Calculated properties

r2SCAN predicts that amorphous iron-chromium-silicon-boron (72 at.% Fe, 6 at.% Cr, 6 at.% Si and 16 at.% B) (remark: a learned potential made the glass) has a harmonic heat capacity (500 K) of 0.505 J/(g K) and a harmonic heat capacity (600 K) of 0.513 J/(g K).
r2SCAN predicts that amorphous Fe67B25P8 (remark: a learned potential made the glass) has a harmonic heat capacity (500 K) of 0.545 J/(g K) and a harmonic heat capacity (600 K) of 0.556 J/(g K).
r²SCAN+rVV10 predicts that amorphous As49Ge19S32 (remark: a learned potential made the glass) has a harmonic heat capacity (500 K) of 0.398 J/(g K) and a harmonic heat capacity (600 K) of 0.401 J/(g K).
r²SCAN+rVV10 gives amorphous Si40.3Zr2.1O2.9N54.7 (remark: a learned potential made the glass) a harmonic heat capacity (100 K) of 0.155 J/(g K), a harmonic heat capacity (150 K) of 0.296 J/(g K), a harmonic heat capacity (200 K) of 0.430 J/(g K), a harmonic heat capacity (250 K) of 0.548 J/(g K), a harmonic heat capacity (300 K) of 0.649 J/(g K) and a harmonic heat capacity (400 K) of 0.800 J/(g K).
r2SCAN gives amorphous nickel-iridium-phosphorus (56 at.% Ni, 28 at.% Ir and 16 at.% P) (remark: a learned potential made the glass) a harmonic heat capacity (100 K) of 0.156 J/(g K), a harmonic heat capacity (150 K) of 0.202 J/(g K), a harmonic heat capacity (200 K) of 0.227 J/(g K), a harmonic heat capacity (250 K) of 0.241 J/(g K), a harmonic heat capacity (300 K) of 0.250 J/(g K) and a harmonic heat capacity (400 K) of 0.259 J/(g K).
r²SCAN+rVV10 predicts that amorphous indium-germanium-arsenic-selenium (20 at.% In, 25 at.% Ge, 6 at.% As and 49 at.% Se) (remark: a learned potential made the glass) has a harmonic heat capacity (100 K) of 0.215 J/(g K), a harmonic heat capacity (150 K) of 0.253 J/(g K), a harmonic heat capacity (200 K) of 0.270 J/(g K), a harmonic heat capacity (250 K) of 0.278 J/(g K), a harmonic heat capacity (300 K) of 0.283 J/(g K) and a harmonic heat capacity (400 K) of 0.289 J/(g K).
r²SCAN+rVV10 gives amorphous Si35.7Ba2.6Al2.1B2.1O11.5N46 (remark: a learned potential made the glass) a harmonic heat capacity (500 K) of 0.859 J/(g K) and a harmonic heat capacity (600 K) of 0.920 J/(g K).
r²SCAN+rVV10 gives amorphous B3N2 (2.518 g/cc) (remark: a learned potential made the glass) a harmonic heat capacity (500 K) of 1.39 J/(g K) and a harmonic heat capacity (600 K) of 1.54 J/(g K).
r²SCAN+rVV10 predicts that amorphous Si-La-Ti-B-O (cation ratio Si:La:Ti:B = 55:30:10:5) (remark: a learned potential made the glass) has a harmonic heat capacity (100 K) of 0.215 J/(g K), a harmonic heat capacity (150 K) of 0.316 J/(g K), a harmonic heat capacity (200 K) of 0.396 J/(g K), a harmonic heat capacity (250 K) of 0.460 J/(g K), a harmonic heat capacity (300 K) of 0.512 J/(g K) and a harmonic heat capacity (400 K) of 0.589 J/(g K).
r²SCAN+rVV10 gives amorphous Al68Hf32 oxide (remark: a learned potential made the glass) a harmonic heat capacity (100 K) of 0.148 J/(g K), a harmonic heat capacity (150 K) of 0.243 J/(g K), a harmonic heat capacity (200 K) of 0.326 J/(g K), a harmonic heat capacity (250 K) of 0.393 J/(g K), a harmonic heat capacity (300 K) of 0.445 J/(g K) and a harmonic heat capacity (400 K) of 0.514 J/(g K).
r2SCAN predicts that amorphous Mo4Si (remark: a learned potential made the glass) has a harmonic heat capacity (100 K) of 0.168 J/(g K), a harmonic heat capacity (150 K) of 0.222 J/(g K), a harmonic heat capacity (200 K) of 0.251 J/(g K), a harmonic heat capacity (250 K) of 0.267 J/(g K), a harmonic heat capacity (300 K) of 0.277 J/(g K) and a harmonic heat capacity (400 K) of 0.287 J/(g K).
r²SCAN+rVV10 gives amorphous Zn-Al-W-Mg-O (cation ratio Zn:Al:W:Mg = 63:22:10:5) (remark: a learned potential made the glass) a harmonic heat capacity (500 K) of 0.582 J/(g K) and a harmonic heat capacity (600 K) of 0.602 J/(g K).
r2SCAN predicts that amorphous Fe4P (remark: a learned potential made the glass) has a harmonic heat capacity (100 K) of 0.251 J/(g K), a harmonic heat capacity (150 K) of 0.346 J/(g K), a harmonic heat capacity (200 K) of 0.397 J/(g K), a harmonic heat capacity (250 K) of 0.426 J/(g K), a harmonic heat capacity (300 K) of 0.444 J/(g K) and a harmonic heat capacity (400 K) of 0.463 J/(g K).
r²SCAN+rVV10 predicts that amorphous Hf34.4Al2.6O43.5N19.5 (remark: a learned potential made the glass) has a harmonic heat capacity (100 K) of 0.111 J/(g K), a harmonic heat capacity (150 K) of 0.163 J/(g K), a harmonic heat capacity (200 K) of 0.205 J/(g K), a harmonic heat capacity (250 K) of 0.237 J/(g K), a harmonic heat capacity (300 K) of 0.261 J/(g K) and a harmonic heat capacity (400 K) of 0.291 J/(g K).
r²SCAN+rVV10 gives amorphous germanium-arsenic-tellurium-selenium (13 at.% Ge, 42 at.% As, 25 at.% Te and 20 at.% Se) (remark: a learned potential made the glass) a harmonic heat capacity (500 K) of 0.277 J/(g K) and a harmonic heat capacity (600 K) of 0.278 J/(g K).
r²SCAN+rVV10 gives amorphous In-Hf-Zn-Ga-O (cation ratio In:Hf:Zn:Ga = 57:24:12:7) (remark: a learned potential made the glass) a harmonic heat capacity (500 K) of 0.397 J/(g K) and a harmonic heat capacity (600 K) of 0.409 J/(g K).